DFT results

* intermetallic LaGa₆ (space group #125), (201) facet: the study of adsorption in HSE06+D4 (starting from r2SCAN's structures) energy of adsorption of oxygen from D4-corrected HSE06 -0.64 eV